| Crystal | Space group | Functional | Volume of the conventional unit cell (8 atoms) [Å³] |
|---|---|---|---|
| ordered In0.5Ga0.5Te | #187 | r2SCAN | 277.1 |